Computed values

Q: What does DFT-r2SCAN give for BaPdPtGe2 (I-4m2)?
A: The absorption cross section per unit volume of a small sphere in water from 400 to 700 nm is 28 μm²/μm³ and the absorption cross section per unit volume of a small sphere in water from 700 to 1350 nm is 7.5 μm²/μm³.

Q: What does Stillinger-Weber (force field) give for Hg2Zn4S5Se (R3m) ((0001)-plane biaxial strain: +2%)?
A: The average volume per atom is 22.4 A^3/atom.

Q: What does DFT-r2SCAN give for the complex formed by silicon-site germanium and oxygen at an interstitial site in 4H-SiC?
A: The trap level Et − Ev (+1/0) is -0.05 eV and the trap level Et − Ev (0/-2) is 2.02 eV.

Task: estimate the DFT-r2SCAN result for CaZr(BO3)2 (R-3) (at 600 kelvin).
Answer: cubic force at classical thermal amplitudes (% of harmonic) 20, percentage contribution of four-phonon processes to the scattering of heat-carrying phonons 12 and off-diagonal contribution to lattice thermal conductivity in percent 14

Q: What does DFT-r2SCAN give for AlCr2Se4 (Fd-3m)?
A: The Al 3p PDOS per atom integrated over occupied states is 1.6, the Cr 3d PDOS per atom integrated over occupied states is 4.7, the mean energy of the filled chromium 3d states measured from the Fermi level is -2.89 eV, the Se 4p PDOS per atom integrated over occupied states is 4.7 and the mean energy of the filled selenium 4p states measured from the Fermi level is -4.11 eV.

Q: What does DFT-r2SCAN give for a neutral vacant rhodium site in RhPO4 (Imma) (Wyckoff site 8g, x = 0.25, y = 0.13, z = 0.25, rhodium-rich environment)?
A: The unrelaxed defect formation energy is 5.47 eV and the change in total magnetization is 3 Bohr magnetons.

Q: What does DFT-r2SCAN give for Li2PdH2 (I4/mmm)?
A: The density is 4.14 g/cm³, the energy above the convex hull of competing phases is -27 meV per atom, the crystal binding energy relative to isolated atoms is 2.85 eV/atom and the electronic density of states at the Fermi level N(EF) is 0.07 per eV per atom.

Q: What does DD-RSH-CAM give for praseodymium-site zirconium in cuspidine-type Pr4Ga2O9 (4e Wyckoff site, (x, y, z) = (0.47, 0.59, 0.19)) (remark: 4f levels left out)?
A: The trap level Et − Ev (+1/-1) is 5.72 eV and the trap depth Ec − Et (+1/-1) is 0.94 eV.